compound & symmetry & method & largest local spin moment inside an integration sphere [μB] \\
\hline
CrAu6Zn & P4/mmm & r2SCAN meta-GGA & 3.88 \\
SrLaFeVO6 & P1 & r2SCAN+U & 3.94 \\